Simulation summary

compound	space group	theory	remark	result	experiment
ErZnAsO	P4/nmm	DFT-r2SCAN	-	electronic permittivity 8.91; ionic permittivity 16.8; refractive index 2.98; birefringence 0.435; reflectance below the gap 0.248; electronic polarisability 11.6 Å³ per formula unit	-
Mn<sub>5</sub>CuO<sub>12</sub>	C2/m	r2SCAN+U+rVV10 and HSE06	has imaginary modes	electronic permittivity 8.11; refractive index 2.85; birefringence 1.446; reflectance below the gap 0.231; electronic polarisability 31.4 Å³ per formula unit; highest polar longitudinal frequency 692 cm-1	-
FeVSbO6	P42nm	DFT-HSE06	-	electronic permittivity 5.46; refractive index 2.34; birefringence 0.119; reflectance below the gap 0.160; electronic polarisability 13.7 Å³ per formula unit	-
BPS<sub>4</sub>	I222	r2SCAN and r2SCAN+rVV10	-	electronic permittivity 4.40; ionic permittivity 1.17; refractive index 2.10; birefringence 0.514; reflectance below the gap 0.126; electronic polarisability 16.5 Å³ per formula unit	-
ScAgSeS	R3m	DFT-HSE06	-	electronic permittivity 7.10; refractive index 2.66; birefringence 0.025; reflectance below the gap 0.206; electronic polarisability 14.3 Å³ per formula unit	-
FeSn<sub>2</sub>B<sub>2</sub>O<sub>6</sub>	C2/m	DFT-HSE06	-	electronic permittivity 4.47; refractive index 2.12; birefringence 0.210; reflectance below the gap 0.128; electronic polarisability 18.1 Å³ per formula unit	-
WP<sub>2</sub>O<sub>7</sub>	Pa-3	r2SCAN+U and HSE06	has imaginary modes	electronic permittivity 2.98; refractive index 1.73; birefringence 0.000; reflectance below the gap 0.071; electronic polarisability 13.5 Å³ per formula unit; highest polar longitudinal frequency 1295 cm-1	-
BP	R-3m	DFT-HSE06	-	electronic permittivity 8.83; refractive index 2.97; birefringence 0.095; reflectance below the gap 0.247; electronic polarisability 4.05 Å³ per formula unit	BP (F-43m): refractive index 3 (at 632.8 nm, 298 K, Brewster angle); BP (zinc-blende, F-43m): electronic permittivity 8.2
anapaite (Ca<sub>2</sub>Fe(PO<sub>4</sub>)<sub>2</sub>·4H<sub>2</sub>O)	-	DFT-HSE06	-	electronic permittivity 2.61; refractive index 1.62; birefringence 0.041; reflectance below the gap 0.056; electronic polarisability 19.5 Å³ per formula unit	refractive index 1.613 (anapaite, at 589 nm, single listed index)
MnBa<sub>2</sub>O<sub>4</sub>	I4/mmm	DFT-HSE06	-	electronic permittivity 5.44; refractive index 2.33; birefringence 0.193; reflectance below the gap 0.160; electronic polarisability 14.6 Å³ per formula unit	-
AlYN<sub>2</sub>	P3<sub>1</sub>21	DFT-HSE06	-	electronic permittivity 5.34; lowest optical vibration at Γ 97 cm⁻¹; highest vibration at Γ, with the longitudinal shift 898 cm⁻¹	-
ZrNiF<sub>6</sub>	R-3	DFT-HSE06	-	electronic permittivity 2.20; refractive index 1.48; birefringence 0.010; reflectance below the gap 0.038; electronic polarisability 7.87 Å³ per formula unit	-
ZrP2O7	Pa-3	DFT-r2SCAN	has imaginary modes	electronic permittivity 2.74; refractive index 1.66; birefringence 0.000; reflectance below the gap 0.061; electronic polarisability 13.3 Å³ per formula unit; highest polar longitudinal frequency 1277 cm-1	-
orthorhombic CrHoO<sub>3</sub>	-	r2SCAN+U and HSE06	-	electronic permittivity 4.60; ionic permittivity 10.9; refractive index 2.15; birefringence 0.037; reflectance below the gap 0.133; electronic polarisability 7.05 Å³ per formula unit	-
Ba2GdNbO6	I4/m	PBE+D3	-	electronic permittivity 4.98	-
GaScMgS<sub>4</sub>	Pnma	DFT-r2SCAN	-	electronic permittivity 5.63; ionic permittivity 6.37; refractive index 2.37; birefringence 0.192; reflectance below the gap 0.166; electronic polarisability 21.1 Å³ per formula unit	-